First-principles data

YGa7(BF4)8 (I-42m) | DFT-r2SCAN | total magnetic moment 0.00 μB/formula unit